Calculated properties

We ran r²SCAN on Rh2ZnO4 (space group Fd-3m) (at 300 K) and found that its cubic anharmonic force as a percentage of the harmonic force at classical thermal displacements is 14, its percentage share of four-phonon interactions in the scattering of heat-conducting phonons is 6 and its percent of lattice heat conduction due to interband phonon tunneling is 1.

When Al2(CN2)3 (space group R-3c) (at 600 K) is calculated with r²SCAN, the cubic anharmonic force as a percentage of the harmonic force at classical thermal displacements is 19, the percentage share of four-phonon interactions in the scattering of heat-conducting phonons is 25 and the percent of lattice heat conduction due to interband phonon tunneling is 16.

We ran r²SCAN on Ca2(PO4)Cl (space group Pbcm) (at 600 K) and found that its cubic anharmonic force as a percentage of the harmonic force at classical thermal displacements is 20, its percentage share of four-phonon interactions in the scattering of heat-conducting phonons is 20 and its percent of lattice heat conduction due to interband phonon tunneling is 37.

When Be5Pt (space group F-43m) (at 300 K) is calculated with r²SCAN, the cubic anharmonic force as a percentage of the harmonic force at classical thermal displacements is 13, the percentage share of four-phonon interactions in the scattering of heat-conducting phonons is 6 and the percent of lattice heat conduction due to interband phonon tunneling is 2.

We ran r²SCAN on hexagonal FeGe (space group P6/mmm) (at 600 K) and found that its cubic anharmonic force as a percentage of the harmonic force at classical thermal displacements is 23, its percentage share of four-phonon interactions in the scattering of heat-conducting phonons is 14 and its percent of lattice heat conduction due to interband phonon tunneling is 7.

When ZnK2SiSe4 (space group Fddd) (at 300 K) is calculated with r2SCAN+rVV10, the cubic anharmonic force as a percentage of the harmonic force at classical thermal displacements is 21, the percentage share of four-phonon interactions in the scattering of heat-conducting phonons is 22 and the percent of lattice heat conduction due to interband phonon tunneling is 23.

We ran r²SCAN on CrLa6Ge2S14 (space group P1) (at 600 K) and found that its cubic anharmonic force as a percentage of the harmonic force at classical thermal displacements is 25, its percentage share of four-phonon interactions in the scattering of heat-conducting phonons is 18 and its percent of lattice heat conduction due to interband phonon tunneling is 32.

When Mg2Cd2Te3Se (space group C2) (at 300 K) is calculated with r2SCAN+rVV10, the cubic anharmonic force as a percentage of the harmonic force at classical thermal displacements is 23, the percentage share of four-phonon interactions in the scattering of heat-conducting phonons is 19 and the percent of lattice heat conduction due to interband phonon tunneling is 1.

When GaIrFeHf (space group F-43m) (at 300 K) is calculated with r²SCAN, the cubic anharmonic force as a percentage of the harmonic force at classical thermal displacements is 12, the percentage share of four-phonon interactions in the scattering of heat-conducting phonons is 5 and the percent of lattice heat conduction due to interband phonon tunneling is 1.

When MgSb2Se4 (space group C2/m) (at 600 K) is calculated with r2SCAN+rVV10, the cubic anharmonic force as a percentage of the harmonic force at classical thermal displacements is 27, the percentage share of four-phonon interactions in the scattering of heat-conducting phonons is 11 and the percent of lattice heat conduction due to interband phonon tunneling is 15.

We ran r²SCAN on Gd2W2O9 (space group P-1) (at 600 K) and found that its cubic anharmonic force as a percentage of the harmonic force at classical thermal displacements is 20, its percentage share of four-phonon interactions in the scattering of heat-conducting phonons is 9 and its percent of lattice heat conduction due to interband phonon tunneling is 41.

When Y2C3N6 (space group R-3c) (at 300 K) is calculated with r²SCAN, the cubic anharmonic force as a percentage of the harmonic force at classical thermal displacements is 15.

We ran r²SCAN on Ag2Sc2GeO6 (space group C2/m) (at 600 K) and found that its cubic anharmonic force as a percentage of the harmonic force at classical thermal displacements is 23, its percentage share of four-phonon interactions in the scattering of heat-conducting phonons is 22 and its percent of lattice heat conduction due to interband phonon tunneling is 10.